Simulation summary

| compound | space group | functional | remark | result |
|---|---|---|---|---|
| tetragonal titanium vanadium germanide Ti4VGe3 | I4/mcm | DFT (r2SCAN) | - | total spin moment 0.00 μB per formula unit |
| Ba2LaN2 | R-3m | r²SCAN+rVV10 | - | total magnetic moment per formula unit 0.00 μB |
| cubic double perovskite Sr2MnMoO6 | - | DFT-PBEsol | other calculations of this phase find no net moment | total magnetic moment per formula unit 1.19 μB |
| orthorhombic potassium tetrafluoroindate | Cmcm | DFT (r2SCAN) | - | magnetic moment 0.00 μB/formula unit |
| cubic magnesium copper silver antimonide Mg4CuAg3Sb4 | P-43m | r²SCANh | - | magnetic moment per formula unit 0.00 μB |
| B2 ScPt | Pm-3m | r²SCAN+rVV10 | - | total magnetic moment per formula unit 0.00 μB |
| hexagonal indium nickel telluride In2Ni2Te | P-6m2 | LDA+U+SOC | - | total magnetic moment per formula unit 0.18 μB |
| orthorhombic silver bromide | Cmcm | vdW-DF-cx | - | total magnetic moment per formula unit 0.00 μB |
| Sc35Al12N25 | C2/m | DFT (r2SCAN) | - | total spin moment 0.00 μB per formula unit |
| tetragonal Ca5IrIn2 intermetallic | I4/mcm | DFT (r2SCAN) | - | magnetic moment per formula unit 0.00 μB |
| FeAuBi3 | P21/m | hybrid DFT (HSE06) | another spin order may be lower | magnetic moment 2.63 μB per formula unit |
| cubic cesium lead fluoride Cs2PbF6 | Fm-3m | r²SCANh | - | net moment per formula unit 0.00 μB |
| monoclinic sodium magnesium tin selenide Na2MgSnSe4 | C2/c | r²SCAN+rVV10 | - | total spin moment 0.00 μB/formula unit |
| CsYCdTe3 | Cmcm | DFT (r2SCAN) | - | total spin moment per formula unit 0.00 μB |
| EuCdZn10 | I41/amd | PBE+U | - | magnetic moment per formula unit 0.00 μB |
| tetragonal RhCo4Ga5 intermetallic | P4/mmm | HISS | other calculations of this phase find no net moment | total spin moment 4.39 μB per formula unit |